First-principles data

## NaHSe (space group P2$_1$/m), +0.75% shear, axes [001] and [010]
DFT-r2SCAN results
elastic strain energy: 0.015 meV atom⁻¹
tangential stress: 0.049 GPa

## Al$_4$PAs$_3$ (space group P$\bar{4}$m2), (001) in-plane biaxial strain of +1%
DFT-PBEsol results
elastic strain energy: 1.476 meV atom⁻¹
average in-plane normal stress (+ tensile, − compressive): 1.082 GPa

## W$_2$VSe$_4$Te$_2$ (space group P3m1), (0001) in-plane biaxial strain of -3%
rVV10 results
remark: doubtful
elastic strain energy: 20.06 meV atom⁻¹

## Al$_2$NP (space group Pmc2$_1$), uniaxial [010] strain of -1.5%
DFT-r2SCAN results
elastic strain energy: 1.995 meV atom⁻¹
σ (uniaxial, tension positive): -2.809 GPa

## PbGe$_8$Si$_3$ (space group P3m1), +2.25% shear, axes [1$\bar{1}$00] and [11$\bar{2}$0]
GFN1-xTB (tight binding) results
elastic strain energy: 0.890 meV atom⁻¹
tangential stress: 0.594 GPa

## rocksalt CdS, under biaxial strain of +1% in the (110) plane, other dimensions fixed
DFT-PBEsol results
elastic strain energy: 1.831 meV atom⁻¹
average in-plane normal stress (+ tensile, − compressive): 1.835 GPa

## Mg$_4$SnSe$_5$ (space group R$\bar{3}$m), +2.25% shear, axes [0001] and [11$\bar{2}$0]
SevenNet-l3i5 (machine-learned potential) results
elastic strain energy: 1.118 meV atom⁻¹
tangential stress: 0.714 GPa

## PbCd4Se5 (space group Imm2), -4.5% uniaxial strain along [001], other dimensions held
DFT-PBEsol results
elastic strain energy: 11.03 meV atom⁻¹
σ (uniaxial, tension positive): -2.417 GPa

## B3 AlAs, +2.4% shear, axes [001] and [110]
DFT-r2SCAN results
elastic strain energy: 2.407 meV atom⁻¹
tangential stress: 1.406 GPa

## Ti$_2$NbMn$_3$ (space group P4/mmm), uniaxial [001] strain of -1.5%
PET-OMat-S (machine-learned potential) results
elastic strain energy: 2.588 meV atom⁻¹
σ (uniaxial, tension positive): -4.031 GPa

## Rb$_2$LiAsF$_6$ (space group Fm$\bar{3}$m), uniaxial [001] strain of -2.4%
PET-OMat-S+D3(BJ) (machine-learned potential) results
elastic strain energy: 0.840 meV atom⁻¹
σ (uniaxial, tension positive): -0.776 GPa

## TeO$_2$ (space group C2/c), +1.5% shear, axes [100] and [010]
PET-MAD-S 1.6+D3(BJ) (machine-learned potential) results
elastic strain energy: 0.158 meV atom⁻¹
tangential stress: 0.231 GPa

## Pb$_5$S$_2$SeTe$_2$ (space group I4mm), (110) in-plane biaxial strain of +2.4%
DFT-PBEsol results
elastic strain energy: 9.882 meV atom⁻¹
average in-plane normal stress (+ tensile, − compressive): 2.092 GPa

## SiSe$_2$ (space group I$\bar{4}$2d), (001) in-plane biaxial strain of +2.4%
WC results
elastic strain energy: 1.281 meV atom⁻¹
average in-plane normal stress (+ tensile, − compressive): 0.426 GPa

## Hf$_2$TiS$_4$Se$_2$ (space group Cm), (001) in-plane biaxial strain of -0.5%
rev-vdW-DF2 results
elastic strain energy: 0.635 meV atom⁻¹
average in-plane normal stress (+ tensile, − compressive): -0.799 GPa

## FeSi-type RuSi, uniaxial [001] strain of +3%
DFT-PBEsol results
elastic strain energy: 6.491 meV atom⁻¹
σ (uniaxial, tension positive): 5.326 GPa

## Cu$_2$ZnSiSe$_2$Te$_2$ (space group Fmm2), uniaxial [001] strain of +2%
DFT-r2SCAN results
elastic strain energy: 1.498 meV atom⁻¹
σ (uniaxial, tension positive): 1.028 GPa

## In$_2$GaAlSb$_2$As$_2$ (space group Cm), ε = +1.6% along [001], all other strain components zero
DFT-PBEsol results
elastic strain energy: 2.030 meV atom⁻¹
σ (uniaxial, tension positive): 1.459 GPa

## Sn$_3$Br$_4$I$_2$ (space group P$\bar{3}$m1), under biaxial strain of +2% in the (0001) plane, other dimensions fixed
rev-vdW-DF2 results
elastic strain energy: 3.231 meV atom⁻¹
average in-plane normal stress (+ tensile, − compressive): 0.738 GPa

## ScNb$_4$Fe$_5$ (space group P4/mmm), uniaxial [100] strain of +1.2%
SevenNet-l3i5 (machine-learned potential) results
elastic strain energy: 0.751 meV atom⁻¹
σ (uniaxial, tension positive): 1.380 GPa

## beta-SrCN2 (space group R-3m), +1.8% shear strain between [11-20] and [0001]
DFT-PBEsol results
elastic strain energy: 0.095 meV atom⁻¹
tangential stress: 0.101 GPa

## TaCu$_5$ (space group P$\bar{6}$2m), ε = +3% along [0001], all other strain components zero
ADP (force field) results
remark: doubtful: it relaxed to a cell whose proportions differ from the given one's by over 8%
elastic strain energy: 9.968 meV atom⁻¹
σ (uniaxial, tension positive): 7.337 GPa

## SrCoF$_6$ (space group R$\bar{3}$m), uniaxial [1$\bar{1}$00] strain of +2.25%
DFT-PBEsol results
remark: doubtful
elastic strain energy: 0.825 meV atom⁻¹
σ (uniaxial, tension positive): 0.816 GPa

## chalcopyrite ZnSiP$_2$, uniaxial [110] strain of -3%
PET-OMat-S (machine-learned potential) results
elastic strain energy: 8.352 meV atom⁻¹
σ (uniaxial, tension positive): -4.640 GPa